Simulation summary

1. W2N3 (space group P63/mmc): optB88-vdW mean density of states in a window of roughly ±0.4 eV centred on E$_{F}$ 0.393 states/eV per atom